Calculated properties

* SrIn5 [P6/mmm]: HSE06 conventional cell volume (Z = 1) 167.8 Å³
* Cu4SnSiO8 [I-4, tetragonal]: PBEsol conventional cell volume 338.5 Å³, number of atoms in the cell 28
* La2S3 [R-3c]: HSE06 conventional cell volume (hexagonal axes) 886.7 Å³, number of atoms in the cell 30
* HfSnSe [P4/nmm, tetragonal]: r2SCAN conventional cell volume 130.1 Å³, number of formula units Z 2
* Si4SeS [P-1, triclinic]: BEEF-vdW conventional cell volume 283.5 Å³, number of formula units Z 2, volume per atom 23.63 Å³
* Sr4MnO6 [R-3c]: PBEsol conventional cell volume (hexagonal axes) 927.3 Å³, number of formula units Z 6
* SrAgAl4 [Cmcm, orthorhombic]: r2SCAN conventional cell volume (24 atoms) 492.2 Å³, volume per atom 20.51 Å³
* TiGeO4 [Cmmm, orthorhombic]: r2SCAN conventional cell volume 118.6 Å³, number of atoms in the cell 12, volume per atom 9.884 Å³
* K2Cu9S6 [Pmm2, orthorhombic]: r2SCAN conventional cell volume (17 atoms) 308.4 Å³
* CoPd2PtTe6 [R-3, rhombohedral]: r2SCAN conventional cell volume (hexagonal axes, 30 atoms) 697.4 Å³, volume per atom 23.25 Å³
* Sc6CP2 [P2_1/c, monoclinic]: PBEsol conventional cell volume (Z = 2) 322.7 Å³
* Zr3Pt2PdAlIn2 [Amm2, orthorhombic]: PBEsol conventional cell volume (18 atoms) 332.8 Å³
* ScZr11 [P6/mmm, hexagonal]: r2SCAN conventional cell volume 280.7 Å³, number of atoms in the cell 12, volume per atom 23.39 Å³
* Fe3Co3Pt2 [P4mm, tetragonal]: EAM (force field) (remark: doubtful: it relaxed to a cell whose proportions differ from the given one's by over 8%) conventional cell volume (8 atoms) 94.96 Å³, volume per atom 11.87 Å³
* CoRu3Cu3 [Imm2, orthorhombic]: PBEsol conventional cell volume 171.2 Å³, number of atoms in the cell 14
* SnO2 [P6_222, hexagonal]: MACE-MPA-0+D3(BJ) (machine-learned potential) conventional cell volume (Z = 3) 202.7 Å³
* Ca6Sc2O [Fm-3m, cubic]: HSE06 conventional cell volume (36 atoms) 1130 Å³, volume per atom 31.40 Å³
* CoGe2 [C2/m, monoclinic]: r2SCAN conventional cell volume (12 atoms) 171.2 Å³
* LaYNb2O8 [I-4, tetragonal]: PBEsol conventional cell volume 310.7 Å³, number of atoms in the cell 24, volume per atom 12.94 Å³
* B2 NiTi: PBE conventional cell volume (Z = 1) 27.25 Å³
* IrF4 [Fdd2, orthorhombic]: optB86b-vdW conventional cell volume 510.8 Å³, number of atoms in the cell 40
* Li5Cu2Ni3O10 [P-1, triclinic]: r2SCAN conventional cell volume (Z = 1) 167.4 Å³, volume per atom 8.370 Å³
* Fr2AgVSe4 [Fddd, orthorhombic]: r2SCAN+rVV10 conventional cell volume 2205 Å³, number of atoms in the cell 64
* Cs2CaMgCl6 [P-3m1]: r2SCAN+rVV10 conventional cell volume (Z = 1) 296.7 Å³
* Fe4O5 [Cmcm, orthorhombic]: PBEsol (remark: not the ground state) conventional cell volume 333.3 Å³, number of atoms in the cell 36
* KInS2 [C2/c, monoclinic]: vdW-DF3-opt2 conventional cell volume (64 atoms) 1780 Å³
* Zn3Ti2Se3S4 [P-3, trigonal]: r2SCAN conventional cell volume (24 atoms) 552.7 Å³, volume per atom 23.03 Å³
* L12 ScPt3 [Pm-3m]: MACE-MPA-0 (a learned potential that was trained on PBE), at its own relaxed structure and not DFT's conventional cell volume (Z = 1) 65.00 Å³
* MgSb2 [Pna2_1, orthorhombic]: PET-OMat-S (machine-learned potential) conventional cell volume (12 atoms) 441.8 Å³
* RbCoSe2 [I-4m2, tetragonal]: PBEsol conventional cell volume 194.6 Å³, number of formula units Z 2, volume per atom 24.32 Å³
* CdNi4O7 [C2/c, monoclinic]: PBE+U conventional cell volume (48 atoms) 633.1 Å³, volume per atom 13.19 Å³
* TiMoAs2 [P-3m1, trigonal]: r2SCAN conventional cell volume 65.84 Å³, number of formula units Z 1, volume per atom 16.46 Å³